At the r2SCAN meta-GGA level, CaSnN2 (R-3m) shows an electron Frohlich coupling of 0.623, an electron polaron binding of 47 meV, an electron polaron mass of 0.23 m_e and a mean longitudinal polar phonon of 75 meV. According to r²SCAN+rVV10, C20H12Br2N2 (P-1) has a distance to the next valence band of 0.02 eV. According to r²SCAN+D3(BJ), 1T-SiTe2 (uniaxial strain ε = -1% along [11-20]) has a volume of 27.7 Å³/atom. At the r2SCAN meta-GGA level, Cu3SiO3 (Pmma) shows a computed band gap of 0.00 eV. According to r2SCAN meta-GGA, Y3MgZn (Cmcm) has a bulk modulus of 49 GPa. According to r2SCAN meta-GGA, Sc2RhCuAl4 (Amm2) has a shear modulus of 65.4 GPa, a Young's modulus of 164 GPa, a Poisson ratio of 0.26, a density of 4.55 g/cm³, a hydrostatic bulk modulus of 112 GPa and a universal anisotropy index of 0.55. At the HSE06 hybrid DFT level, Sb2AsSe2 (C2/m) shows a computed least direct gap of 0.52 eV. According to GGA-PBEsol, a (001) surface slab of Ca2ScO3 (thickness ≈ 10 Å, indexed as {110} in the underlying cubic cell, Mg substituted for the outermost Ca) has a work function of 3.98 eV. According to r2SCAN meta-GGA, KRb3Pd2H4 (Amm2) (-2.4% uniaxial strain along [010]) has a lowest optical phonon at the zone centre (negative if imaginary) of 39.15 cm⁻¹. According to r2SCAN meta-GGA, HfZrIr4Zn2 (P4/mmm) has an interband ε2 (3 eV) of 17 and an interband ε2 (5 eV) of 13. At the r2SCAN meta-GGA level, SrInF5 (C2/c) shows an electron mass (at 20° from [101]) of 0.54 m_e, an electron mass (at 6° from [10−1]) of 0.56 m_e and an electron mass (along b) of 0.64 m_e. At the r²SCAN+rVV10 level, TlSn2Se3 (Immm) shows a volume of 26.9 Å³/atom. According to r2SCAN meta-GGA, Ta4AuC3 (P63/mmc) has a states at the Fermi level per eV per atom of its element (Ta 5d) of 0.61, a states at the Fermi level per eV per atom of its element (Au 5d) of 0.23 and a states at the Fermi level per eV per atom of its element (C 2p) of 0.10. At the r2SCAN meta-GGA level, a Ba2LuO4(103) slab (I4/mmm) (half a plane of O termination above Ba) shows a tensile surface stress averaged over directions of 0.1 N/m. At the HSE06+SOC level, Ba2AuSb (Fm-3m) shows a undoped conductivity over relaxation time (600 K) of 0.0037 ×10¹⁸ per Ω m s and a undoped conductivity over relaxation time (900 K) of 0.12 ×10¹⁸ per Ω m s. According to r²SCAN+rVV10, CuPd2F6 (C2/c) has an energy above hull of 163 meV/atom, a cohesive energy of 3.45 eV/atom and a density of 5.37 g/cm³.